La3IrSi2 (Pnma) | r²SCAN (remark: metallic, and in good metals electrons carry most of the heat) | ratio of bulk modulus to shear modulus 2.24 | longitudinal wave speed cL 3.74 km s⁻¹ | transverse wave speed cT 1.98 km s⁻¹ | average sound velocity 2.21 km s⁻¹ | Debye temperature (ΘD) 222 K | minimum lattice contribution to the thermal conductivity 0.49 W/m·K
tetragonal ordered Hg0.5Cd0.5Se (I-42d) | r2SCAN+rVV10 | ratio of bulk modulus to shear modulus 3.98 | longitudinal wave speed cL 3.24 km s⁻¹ | transverse wave speed cT 1.41 km s⁻¹ | average sound velocity 1.59 km s⁻¹ | Debye temperature (ΘD) 155 K | minimum lattice contribution to the thermal conductivity 0.36 W/m·K
orthorhombic Y4GaSi3 (Pmm2) | r²SCAN (remark: metallic, and in good metals electrons carry most of the heat) | ratio of bulk modulus to shear modulus 1.35 | longitudinal wave speed cL 6.04 km s⁻¹ | transverse wave speed cT 3.69 km s⁻¹ | average sound velocity 4.07 km s⁻¹ | Debye temperature (ΘD) 431 K | minimum lattice contribution to the thermal conductivity 0.94 W/m·K
orthorhombic NiRuZnAl (Pmmm) | r²SCAN (remark: metallic, and in good metals electrons carry most of the heat) | ratio of bulk modulus to shear modulus 1.92 | longitudinal wave speed cL 6.27 km s⁻¹ | transverse wave speed cT 3.47 km s⁻¹ | average sound velocity 3.87 km s⁻¹ | Debye temperature (ΘD) 496 K | minimum lattice contribution to the thermal conductivity 1.4 W/m·K
tetragonal ScHf2Ni9 (P4/mmm) | r²SCAN (remark: metallic, and in good metals electrons carry most of the heat) | ratio of bulk modulus to shear modulus 2.02 | longitudinal wave speed cL 5.47 km s⁻¹ | transverse wave speed cT 2.99 km s⁻¹ | average sound velocity 3.33 km s⁻¹ | Debye temperature (ΘD) 427 K | minimum lattice contribution to the thermal conductivity 1.2 W/m·K
hexagonal TaNb2B6 (P6/mmm) | r²SCAN (remark: metallic, and in good metals electrons carry most of the heat) | ratio of bulk modulus to shear modulus 1.42 | longitudinal wave speed cL 8.23 km s⁻¹ | transverse wave speed cT 4.96 km s⁻¹ | average sound velocity 5.49 km s⁻¹ | Debye temperature (ΘD) 780 K | minimum lattice contribution to the thermal conductivity 2.3 W/m·K
Cu2In2Se3S (C2) | r²SCAN | ratio of bulk modulus to shear modulus 2.63 | longitudinal wave speed cL 4.20 km s⁻¹ | transverse wave speed cT 2.11 km s⁻¹ | average sound velocity 2.37 km s⁻¹ | Debye temperature (ΘD) 245 K | minimum lattice contribution to the thermal conductivity 0.57 W/m·K
monoclinic InCr5Se8 (C2/m) | r²SCAN | ratio of bulk modulus to shear modulus 1.79 | longitudinal wave speed cL 4.07 km s⁻¹ | transverse wave speed cT 2.30 km s⁻¹ | average sound velocity 2.56 km s⁻¹ | Debye temperature (ΘD) 274 K | minimum lattice contribution to the thermal conductivity 0.62 W/m·K
trigonal C9H16O (P31) | r2SCAN+rVV10 | ratio of bulk modulus to shear modulus 2.25 | longitudinal wave speed cL 3.85 km s⁻¹ | transverse wave speed cT 2.03 km s⁻¹ | average sound velocity 2.27 km s⁻¹ | Debye temperature (ΘD) 347 K | minimum lattice contribution to the thermal conductivity 1.2 W/m·K
tetragonal DyTi2Ga4 (I4/mmm) | r²SCAN (remark: metallic, and in good metals electrons carry most of the heat) | ratio of bulk modulus to shear modulus 1.66 | longitudinal wave speed cL 5.07 km s⁻¹ | transverse wave speed cT 2.93 km s⁻¹ | average sound velocity 3.25 km s⁻¹ | Debye temperature (ΘD) 372 K | minimum lattice contribution to the thermal conductivity 0.90 W/m·K
triclinic C7H8N2O4S (P-1) | r2SCAN+rVV10 | ratio of bulk modulus to shear modulus 2.40 | longitudinal wave speed cL 3.63 km s⁻¹ | transverse wave speed cT 1.88 km s⁻¹ | average sound velocity 2.10 km s⁻¹ | Debye temperature (ΘD) 296 K | minimum lattice contribution to the thermal conductivity 0.92 W/m·K
tetragonal SrLa3Ag4 (P4/mmm) | r²SCAN (remark: metallic, and in good metals electrons carry most of the heat) | ratio of bulk modulus to shear modulus 2.58 | longitudinal wave speed cL 3.27 km s⁻¹ | transverse wave speed cT 1.65 km s⁻¹ | average sound velocity 1.85 km s⁻¹ | Debye temperature (ΘD) 182 K | minimum lattice contribution to the thermal conductivity 0.40 W/m·K
Fe6Ge2N (P4/mmm) | r²SCAN (remark: metallic, and in good metals electrons carry most of the heat) | ratio of bulk modulus to shear modulus 2.38 | longitudinal wave speed cL 5.57 km s⁻¹ | transverse wave speed cT 2.89 km s⁻¹ | average sound velocity 3.24 km s⁻¹ | Debye temperature (ΘD) 424 K | minimum lattice contribution to the thermal conductivity 1.2 W/m·K
Ca2ZrSi4O12 (P21/m) | r²SCAN | ratio of bulk modulus to shear modulus 1.92 | longitudinal wave speed cL 7.13 km s⁻¹ | transverse wave speed cT 3.95 km s⁻¹ | average sound velocity 4.40 km s⁻¹ | Debye temperature (ΘD) 551 K | minimum lattice contribution to the thermal conductivity 1.5 W/m·K
tetragonal W2CrB2 (P4/mbm) | r²SCAN (remark: metallic, and in good metals electrons carry most of the heat) | ratio of bulk modulus to shear modulus 1.53 | longitudinal wave speed cL 6.66 km s⁻¹ | transverse wave speed cT 3.94 km s⁻¹ | average sound velocity 4.36 km s⁻¹ | Debye temperature (ΘD) 593 K | minimum lattice contribution to the thermal conductivity 1.7 W/m·K
rhombohedral CoPtN (R-3m) | r²SCAN (remark: metallic, and in good metals electrons carry most of the heat) | ratio of bulk modulus to shear modulus 2.20 | longitudinal wave speed cL 5.61 km s⁻¹ | transverse wave speed cT 2.98 km s⁻¹ | average sound velocity 3.33 km s⁻¹ | Debye temperature (ΘD) 450 K | minimum lattice contribution to the thermal conductivity 1.3 W/m·K
monoclinic MgPtAu (Cm) | r²SCAN (remark: metallic, and in good metals electrons carry most of the heat) | ratio of bulk modulus to shear modulus 2.58 | longitudinal wave speed cL 3.98 km s⁻¹ | transverse wave speed cT 2.01 km s⁻¹ | average sound velocity 2.25 km s⁻¹ | Debye temperature (ΘD) 265 K | minimum lattice contribution to the thermal conductivity 0.69 W/m·K
triclinic C10H18O3 (P-1) | r2SCAN+rVV10 | ratio of bulk modulus to shear modulus 2.64 | longitudinal wave speed cL 3.81 km s⁻¹ | transverse wave speed cT 1.91 km s⁻¹ | average sound velocity 2.14 km s⁻¹ | Debye temperature (ΘD) 324 K | minimum lattice contribution to the thermal conductivity 1.1 W/m·K
orthorhombic Fe8Sn2B3 (Pmmn) | r²SCAN (remark: metallic, and in good metals electrons carry most of the heat) | ratio of bulk modulus to shear modulus 1.93 | longitudinal wave speed cL 5.71 km s⁻¹ | transverse wave speed cT 3.16 km s⁻¹ | average sound velocity 3.52 km s⁻¹ | Debye temperature (ΘD) 463 K | minimum lattice contribution to the thermal conductivity 1.3 W/m·K
hexagonal Sc2Co12As7 (P-6) | r²SCAN (remark: metallic, and in good metals electrons carry most of the heat) | ratio of bulk modulus to shear modulus 2.26 | longitudinal wave speed cL 5.84 km s⁻¹ | transverse wave speed cT 3.08 km s⁻¹ | average sound velocity 3.44 km s⁻¹ | Debye temperature (ΘD) 438 K | minimum lattice contribution to the thermal conductivity 1.2 W/m·K
Mn6Zn2CN (P4/mmm) | r²SCAN (remark: metallic, and in good metals electrons carry most of the heat) | ratio of bulk modulus to shear modulus 1.49 | longitudinal wave speed cL 5.89 km s⁻¹ | transverse wave speed cT 3.51 km s⁻¹ | average sound velocity 3.88 km s⁻¹ | Debye temperature (ΘD) 498 K | minimum lattice contribution to the thermal conductivity 1.3 W/m·K
cubic Rb2KRhF6 (Fm-3m) | r²SCAN | ratio of bulk modulus to shear modulus 2.55 | longitudinal wave speed cL 4.02 km s⁻¹ | transverse wave speed cT 2.04 km s⁻¹ | average sound velocity 2.29 km s⁻¹ | Debye temperature (ΘD) 262 K | minimum lattice contribution to the thermal conductivity 0.67 W/m·K
trigonal ordered NbSe0.5S1.5 (P3m1) | r2SCAN+rVV10 (remark: metallic, and in good metals electrons carry most of the heat) | ratio of bulk modulus to shear modulus 1.67 | longitudinal wave speed cL 4.28 km s⁻¹ | transverse wave speed cT 2.47 km s⁻¹ | average sound velocity 2.74 km s⁻¹ | Debye temperature (ΘD) 299 K | minimum lattice contribution to the thermal conductivity 0.69 W/m·K
triclinic C26H22N2O10S2 (P-1) | r2SCAN+rVV10 | ratio of bulk modulus to shear modulus 3.33 | longitudinal wave speed cL 3.96 km s⁻¹ | transverse wave speed cT 1.84 km s⁻¹ | average sound velocity 2.07 km s⁻¹ | Debye temperature (ΘD) 290 K | minimum lattice contribution to the thermal conductivity 0.95 W/m·K
hexagonal GdNiZn (P-62m) | r²SCAN (remark: metallic, and in good metals electrons carry most of the heat) | ratio of bulk modulus to shear modulus 2.74 | longitudinal wave speed cL 3.94 km s⁻¹ | transverse wave speed cT 1.95 km s⁻¹ | average sound velocity 2.19 km s⁻¹ | Debye temperature (ΘD) 249 K | minimum lattice contribution to the thermal conductivity 0.64 W/m·K
cubic RuIrZnGa (F-43m) | r²SCAN (remark: metallic, and in good metals electrons carry most of the heat) | ratio of bulk modulus to shear modulus 2.34 | longitudinal wave speed cL 5.24 km s⁻¹ | transverse wave speed cT 2.74 km s⁻¹ | average sound velocity 3.06 km s⁻¹ | Debye temperature (ΘD) 383 K | minimum lattice contribution to the thermal conductivity 1.1 W/m·K
hexagonal barium fluoride (BaF2) (P-62m) | r²SCAN | ratio of bulk modulus to shear modulus 2.49 | longitudinal wave speed cL 4.38 km s⁻¹ | transverse wave speed cT 2.24 km s⁻¹ | average sound velocity 2.51 km s⁻¹ | Debye temperature (ΘD) 287 K | minimum lattice contribution to the thermal conductivity 0.72 W/m·K [measured: BaF2 (cubic, Fm-3m): Debye temperature = 283 K; BaF2 (fluorite, Fm-3m): longitudinal speed of sound = 4.35 km/s (polycrystal), transverse speed of sound = 2.284 km/s (298 K, Hill average, pulse superposition)]
tetragonal Ag2AuSb (P4/mmm) | r²SCAN (remark: metallic, and in good metals electrons carry most of the heat) | ratio of bulk modulus to shear modulus 5.90 | longitudinal wave speed cL 3.23 km s⁻¹ | transverse wave speed cT 1.20 km s⁻¹ | average sound velocity 1.36 km s⁻¹ | Debye temperature (ΘD) 151 K | minimum lattice contribution to the thermal conductivity 0.44 W/m·K
tetragonal BaNi4In6 (I-42m) | r²SCAN (remark: metallic, and in good metals electrons carry most of the heat) | ratio of bulk modulus to shear modulus 1.73 | longitudinal wave speed cL 4.28 km s⁻¹ | transverse wave speed cT 2.45 km s⁻¹ | average sound velocity 2.72 km s⁻¹ | Debye temperature (ΘD) 297 K | minimum lattice contribution to the thermal conductivity 0.69 W/m·K
orthorhombic Ni2Ir (Immm) | r²SCAN (remark: metallic, and in good metals electrons carry most of the heat) | ratio of bulk modulus to shear modulus 2.13 | longitudinal wave speed cL 5.35 km s⁻¹ | transverse wave speed cT 2.88 km s⁻¹ | average sound velocity 3.21 km s⁻¹ | Debye temperature (ΘD) 418 K | minimum lattice contribution to the thermal conductivity 1.2 W/m·K
Cr4InAlC2 (P-6m2) | r²SCAN (remark: metallic, and in good metals electrons carry most of the heat) | ratio of bulk modulus to shear modulus 1.35 | longitudinal wave speed cL 6.21 km s⁻¹ | transverse wave speed cT 3.79 km s⁻¹ | average sound velocity 4.19 km s⁻¹ | Debye temperature (ΘD) 535 K | minimum lattice contribution to the thermal conductivity 1.4 W/m·K
orthorhombic Zr2CoRh (Pmn21) | r²SCAN (remark: metallic, and in good metals electrons carry most of the heat) | ratio of bulk modulus to shear modulus 3.26 | longitudinal wave speed cL 4.93 km s⁻¹ | transverse wave speed cT 2.30 km s⁻¹ | average sound velocity 2.59 km s⁻¹ | Debye temperature (ΘD) 298 K | minimum lattice contribution to the thermal conductivity 0.79 W/m·K